Computed values

We ran r²SCAN with HSE06 band edges on F on O's site in PKU-5 (Al4B6O15) (site 9b at 0.17 0.8 0.9) and found that its trap level E_t − E_v (1+/1-) is 4.89 eV and its trap depth E_c − E_t (1+/1-) is 2.87 eV.

We ran PBE0 on a La–Cu defect pair (La_{Al}–Cu_{i}) in sapphire (alumina) (remark: La_Al–Cu_i(+2) is lower with its parts further apart) and found that its trap level E_t − E_v (3+/2+) is 1.31 eV and its trap level E_t − E_v (2+/1+) is 3.08 eV.

We ran r²SCAN with HSE06 band edges on Al incorporated on the Si sublattice (Al_{Si}) in Zn2SnSiP4 in I-4, #82 and found that its trap level E_t − E_v (0/1-) is 0.04 eV and its trap depth E_c − E_t (0/1-) is 1.91 eV.

When Mg incorporated on the Cu sublattice (Mg_{Cu}) in La3CuSnSe7 in P6_3, #173 is calculated with HSE06, the trap level E_t − E_v (1+/0) is 2.15 eV and the trap depth E_c − E_t (1+/0) is 0.03 eV.

When interstitial As (As_{i}) in InAlAs2 in R3m, #160 is calculated with r²SCAN+rVV10 with HSE06 band edges, the trap level E_t − E_v (0/1-) is 0.72 eV and the trap depth E_c − E_t (0/1-) is 0.67 eV.

When a vacant Zn site (Vac_{Zn}) in chalcopyrite zinc silicon arsenide is calculated with r²SCAN with HSE06 band edges (remark: further charges may be stable), the trap level E_t − E_v (1-/2-) is 0.32 eV and the trap depth E_c − E_t (1-/2-) is 1.45 eV.

We ran HSE06 on Sb incorporated on the Ge sublattice (Sb_{Ge}) in Sr3Ge2B6O16 in P-1, #2 (remark: further charges may be stable) and found that its trap level E_t − E_v (1+/1-) is 3.42 eV and its trap depth E_c − E_t (1+/1-) is 3.19 eV.

When Zn incorporated on the Y sublattice (Zn_{Y}) in C-type yttrium oxide is calculated with PBE0 (remark: some electrons of Zn_Y(-3) may be the host's own), the trap level E_t − E_v (1-/3-) is 5.73 eV.

When S incorporated on the O site (S_{O}) in a-ZrO2 (mean over sites) is calculated with HSE06 (remark: this method failed its lab check; a learned potential made the glass), the trap level E_t − E_v (2+/0) is 2.62 eV and the trap depth E_c − E_t (2+/0) is 2.59 eV.

When C on N's site in BaSi2O2N2 in Pbcn is calculated with HSE06, the trap level E_t − E_v (1+/0) is 0.59 eV, the trap depth E_c − E_t (1+/0) is 3.84 eV, the trap level E_t − E_v (0/1-) is 2.16 eV and the trap depth E_c − E_t (0/1-) is 2.28 eV.

We ran HSE06 on electrons trapped by the film itself in amorphous LaAlO3 (mean over sites) (remark: this method failed its lab check; a learned potential made the glass) and found that its trap level E_t − E_v (0/1-) is 4.81 eV, its trap depth E_c − E_t (0/1-) is 0.45 eV, its trap level E_t − E_v (0/2-) is 4.96 eV and its trap depth E_c − E_t (0/2-) is 0.31 eV.

When O incorporated on the Sb sublattice (O_{Sb}) in Li3SmSb2 in P-3m1, #164 is calculated with HSE06 (remark: 4f levels left out), the trap level E_t − E_v (1+/0) is 0.07 eV and the trap depth E_c − E_t (1+/0) is 0.00 eV.

We ran DD-RSH-CAM on a vacant Zn site (Vac_{Zn}) in ZnGaAsS in R3m, #160 (remark: further charges may be stable) and found that its trap level E_t − E_v (1-/2-) is 0.68 eV and its trap depth E_c − E_t (1-/2-) is 1.51 eV.

When Nb incorporated on the Hf sublattice (Nb_{Hf}) in KHfS2F in P2_1/m, #11 is calculated with r²SCAN with HSE06 band edges, the trap level E_t − E_v (0/1-) is 2.46 eV and the trap depth E_c − E_t (0/1-) is 0.29 eV.

When Cl incorporated on the Se sublattice (Cl_{Se}) in InSbSe in Pm, #6 (site 1b at 0.08 0.5 0.81) is calculated with r²SCAN+rVV10 with HSE06 band edges, the trap level E_t − E_v (1+/1-) is 1.01 eV and the trap depth E_c − E_t (1+/1-) is 0.35 eV.

We ran DD-RSH-CAM on Zn incorporated on the Ga sublattice (Zn_{Ga}) in potassium gallium hydride (KGaH4) in Pnma, #62 (remark: further charges may be stable) and found that its trap level E_t − E_v (1+/1-) is 4.75 eV and its trap depth E_c − E_t (1+/1-) is 3.48 eV.

We ran HSE06 on La incorporated on the Ba sublattice (La_{Ba}) in BaMg2Bi2 in P-3m1, #164 and found that its trap level E_t − E_v (1+/0) is 1.12 eV and its trap depth E_c − E_t (1+/0) is 0.00 eV.

We ran HSE06 on Ca on Sb's site in Ca2Sb2S5 in P21/c (site 4e at 0.38 0.66 0.95) and found that its trap level E_t − E_v (1+/1-) is 0.51 eV and its trap depth E_c − E_t (1+/1-) is 1.63 eV.

We ran r²SCAN with HSE06 band edges on a vacant Ti site (Vac_{Ti}) in BST50 (BaSrTi2O6) in I4mm, #107 (remark: By its imaginary polar vibration the perfect crystal would distort at 0 K, and these numbers are for the undistorted form) and found that its trap level E_t − E_v (2+/1+) is 0.60 eV, its trap depth E_c − E_t (2+/1+) is 2.74 eV, its trap level E_t − E_v (1+/0) is 0.97 eV, its trap depth E_c − E_t (1+/0) is 2.37 eV, its trap level E_t − E_v (0/4-) is 1.05 eV and its trap depth E_c − E_t (0/4-) is 2.28 eV.

When N incorporated on the O sublattice (N_{O}) in CaZrSi2O7 in C2, #5 (site 2b at 0 0.23 0.5) is calculated with HSE06, the trap level E_t − E_v (1+/0) is 1.29 eV, the trap depth E_c − E_t (1+/0) is 5.30 eV, the trap level E_t − E_v (0/1-) is 2.47 eV and the trap depth E_c − E_t (0/1-) is 4.12 eV.

We ran r²SCAN on Al on B's site next to C on N's site in h-BN in P63/mmc and found that its trap level E_t − E_v (1+/0) is 0.45 eV and its trap level E_t − E_v (0/1-) is 2.16 eV.

When antisite N on the In sublattice (N_{In}) in In3AlN4 in Cm, #8 (site 2a at 0 0 0) is calculated with HSE06 (remark: further charges may be stable), the trap level E_t − E_v (2+/1+) is 0.98 eV and the trap depth E_c − E_t (2+/1+) is 0.43 eV.

We ran r²SCAN with HSE06 band edges on Li incorporated on the Cd sublattice (Li_{Cd}) in CdZnS2 in P-4m2, #115 and found that its trap level E_t − E_v (0/1-) is 0.31 eV and its trap depth E_c − E_t (0/1-) is 2.23 eV.

When N incorporated on the S sublattice (N_{S}) in antifluorite sodium sulfide is calculated with r²SCAN with HSE06 band edges, the trap level E_t − E_v (2+/1+) is 0.65 eV, the trap depth E_c − E_t (2+/1+) is 2.88 eV, the trap level E_t − E_v (1+/0) is 1.09 eV, the trap depth E_c − E_t (1+/0) is 2.44 eV, the trap level E_t − E_v (0/1-) is 2.69 eV and the trap depth E_c − E_t (0/1-) is 0.84 eV.

We ran HSE06 on N incorporated on the Te sublattice (N_{Te}) in pyrite-type magnesium ditelluride in Pa-3, #205 and found that its trap level E_t − E_v (0/1-) is 0.05 eV and its trap depth E_c − E_t (0/1-) is 1.77 eV.

We ran HSE06 on a vacant Al site (Vac_{Al}) in zinc-blende aluminum arsenide (remark: v_Al can rearrange into a lower defect) and found that its trap level E_t − E_v (0/1-) is 0.74 eV, its trap depth E_c − E_t (0/1-) is 1.35 eV, its trap level E_t − E_v (1-/2-) is 1.05 eV, its trap depth E_c − E_t (1-/2-) is 1.04 eV, its trap level E_t − E_v (2-/3-) is 1.38 eV and its trap depth E_c − E_t (2-/3-) is 0.72 eV.

We ran r²SCAN+rVV10 with HSE06 band edges on I incorporated on the Te sublattice (I_{Te}) in NaPrTe2 in Fd-3m, #227 (remark: 4f levels left out) and found that its trap level E_t − E_v (1+/0) is 1.60 eV and its trap depth E_c − E_t (1+/0) is 0.02 eV.

When interstitial H in Sr2Ge3O8 in C2/m is calculated with DD-RSH-CAM, the trap level E_t − E_v (1+/1-) is 5.09 eV and the trap depth E_c − E_t (1+/1-) is 1.38 eV.

We ran HSE06 on interstitial Te (Te_{i}) in CdZnTe2 in Cm, #8 and found that its trap level E_t − E_v (1+/0) is 0.35 eV and its trap depth E_c − E_t (1+/0) is 1.49 eV.

When Li incorporated on the Zn sublattice (Li_{Zn}) in defect chalcopyrite zinc gallium telluride is calculated with HSE06, the trap level E_t − E_v (0/1-) is 0.05 eV and the trap depth E_c − E_t (0/1-) is 1.76 eV.

We ran r²SCAN+rVV10 with HSE06 band edges on antisite Br on the O sublattice (Br_{O}) in Rb2(OH)Br in P2_1/m, #11 and found that its trap level E_t − E_v (1+/0) is 3.25 eV, its trap depth E_c − E_t (1+/0) is 1.80 eV, its trap level E_t − E_v (0/1-) is 3.67 eV and its trap depth E_c − E_t (0/1-) is 1.37 eV.

We ran DD-RSH-CAM on a vacant O site (Vac_{O}) in α-strontium metasilicate in C2/c, #15 (site 8f at 0.22 0.41 0.38) (remark: further charges may be stable) and found that its trap level E_t − E_v (1+/0) is 4.75 eV and its trap depth E_c − E_t (1+/0) is 4.18 eV.